First-principles data

crystal & space group & case & method & largest phase-matched effective d at 1550 nm [pm/V] & phase-matched d²/n³ at 1550 nm [pm²/V²] & powder's d at 1550 nm [pm/V] & largest d for like polarisations at 1550 nm [pm/V] \\
\hline
tetragonal Zn2GeSe4 & I-42m, tetragonal & wavelength: 1550 & at 1550 nm, r²SCAN carried to HSE06's gap by Miller's rule & 0.00 & 0.00 & 29.62 & 40.46 \\